Calculations on ordered Al4.5Ga1.5N (space group P-3m1) with DFT-PBEsol yield a unit cell volume of 218.1 Å³ and a number of atoms in the cell of 14.
Calculations on C12H12Cl2CuN8O8 (space group C2/m) with r2SCAN+rVV10 yield a unit-cell volume (Z = 2) of 858.3 Å³.
With DFT (LDA), we obtain for Ga2Cd3SnO8 (space group Cm) a cell volume V (Z = 2) of 342.3 Å³ and a volume per atom of 12.23 Å³.
Calculations on Ti2WAl3 (space group P2/m) with AM05 yield a cell volume (Z = 1) of 92.07 Å³ and a volume per atom of 15.35 Å³.
Calculations on zirconium disulphide (space group Fm-3m) with LAK yield a conventional cell volume of 252.2 Å³ and a number of formula units Z of 4.
Calculations on Na3U2TaN6 (space group C2/m) with DFT (r2SCAN) yield a unit cell volume of 333.8 Å³ and a number of formula units Z of 2.
With r2SCAN+rVV10, we obtain for barium hexafluoroplumbate(IV) (space group R-3m) a cell volume (hexagonal axes, Z = 3) of 372.8 Å³.
Calculations on TiMnAl2 (space group P4/mmm) with DFT (r2SCAN) yield a cell volume V (4 atoms) of 59.76 Å³.
With r2SCAN+D3(BJ), we obtain for TaWS2Te2 (space group Cm) a conventional cell volume (Z = 2) of 264.0 Å³.
Calculations on Ni3CdSnS2 (space group R-3m) with DFT-PBEsol yield a unit cell volume (hexagonal axes) of 325.7 Å³, a number of atoms in the cell of 21 and a volume per atom of 15.51 Å³.
Calculations on antifluorite Rb2S (space group Fm-3m) with DFT-PBEsol yield a unit-cell volume (Z = 4) of 452.2 Å³.
With DFT (r2SCAN), we obtain for Zr5Sn3C (space group P63/mcm) a volume of the unit cell of 364.3 Å³ and a number of formula units Z of 2.
With DFT (r2SCAN), we obtain for Zr6MnBi2 (space group P-62m) a unit cell volume (Z = 1) of 204.1 Å³.
Calculations on Au12ZnIn3 (space group Pmm2) with DFT (r2SCAN) yield a cell volume V of 287.7 Å³ and a number of atoms in the cell of 16.
Calculations on Pd4AuO5 (space group P42/m) with DFT (r2SCAN) yield a unit cell volume (Z = 2) of 259.8 Å³.
Calculations on Sb4SSeTe4 (space group Cm) with r2SCAN+D3(BJ) yield a unit-cell volume of 602.6 Å³, a number of formula units Z of 2 and a volume per atom of 30.13 Å³.
Calculations on VRh2Ag (space group Ama2) with DFT-PBEsol yield a volume of the unit cell of 223.5 Å³ and a number of atoms in the cell of 16.
Calculations on Cs4CuCl5 (space group Pm) with DFT (r2SCAN) yield a unit cell volume (Z = 2) of 703.4 Å³.
Calculations on GeSe2 (space group P21/c) with HSE06+D3 yield a unit-cell volume (12 atoms) of 349.8 Å³.
Calculations on HfRu2TiO8 (space group Cmm2) with DFT-PBEsol yield a unit cell volume of 260.0 Å³, a number of formula units Z of 2 and a volume per atom of 10.84 Å³.
With rigid-ion Morse (force field), we obtain for alpha-hexacelsian (barium aluminum silicate) a unit cell volume (13 atoms) of 186.2 Å³.
Calculations on BiPOS2 (space group P4/nmm) with MACE-MPA-0+D3(BJ) (machine-learned potential) yield a unit-cell volume (10 atoms) of 180.4 Å³ and a volume per atom of 18.04 Å³.
With r2SCAN+U, we obtain for Pr2Co2O7 (space group Fd-3m) a unit cell volume of 1056 Å³ and a number of formula units Z of 8.
With PET-MAD-S 1.6 (machine-learned potential), we obtain for NaSb (space group P4/mmm) a unit cell volume (Z = 1) of 51.45 Å³ and a volume per atom of 25.72 Å³.